DFT results

W2Mo4RuRh (Pmmm)
functional: optPBE-vdW
volume of the unit cell: 125.3 Å³
number of formula units Z: 1

LaNI (C2/m)
functional: r2SCAN+rVV10
volume of the unit cell: 318.8 Å³
number of formula units Z: 4

Ba6CuIn2N (C2/m)
functional: r²SCAN
volume of the unit cell (Z = 2): 781.8 Å³

Rh2CaGeP (I4mm)
functional: GGA-PBEsol
volume of the unit cell (Z = 2): 165.8 Å³
volume per atom: 16.58 Å³

La10Sb3Te3 (P-62m)
functional: r2SCAN+rVV10
volume of the unit cell: 516.5 Å³
number of atoms in the cell: 16

PdIr3Co2Fe2 (R3m)
functional: r²SCAN
volume of the unit cell (hexagonal axes, 24 atoms): 322.1 Å³

Bi4Pt4Zr2Hf (Fmm2)
functional: GGA-PBEsol
volume of the unit cell (44 atoms): 1060 Å³

Ni24Mn3Ge5 (P4/mmm)
functional: r²SCAN
volume of the unit cell: 354.6 Å³
number of formula units Z: 1

La6GaSb2 (P-62m)
functional: r2SCAN+rVV10
volume of the unit cell (9 atoms): 295.7 Å³

Sm3Sc2Pt3 (P63/mcm)
functional: r²SCAN
volume of the unit cell (Z = 2): 365.0 Å³
volume per atom: 22.81 Å³

Mo3IrTe5 (P-1)
functional: r2SCAN+rVV10
volume of the unit cell (Z = 6): 1475 Å³

VRhS3 (R3c)
functional: r2SCAN+rVV10
volume of the unit cell (hexagonal axes, Z = 6): 499.8 Å³

B2 GaIr
functional: PET-OMat-S (machine-learned potential)
volume of the unit cell (Z = 1): 28.60 Å³

RbBrF2 (P63/mmc)
functional: r²SCAN
volume of the unit cell (8 atoms): 216.2 Å³

TcBi7Sb24Se48 (P1)
functional: r2SCAN+rVV10
volume of the unit cell: 2267 Å³
number of atoms in the cell: 80
volume per atom: 28.34 Å³

PdGe2 (Pnnm)
functional: HSE06
volume of the unit cell (Z = 2): 104.9 Å³
volume per atom: 17.49 Å³